Calculated properties

- Ni1 P4 Si3 (space group I4̄2m, #121), +2% (001) biaxial strain: r2SCAN meta-GGA ε_zz (z normal to the (001) plane) -1.774 %